## Sr2CoPt3Si4 in P-4m2
r2SCAN results
cell volume (Z = 1): 178.8 Å³
volume per atom: 17.88 Å³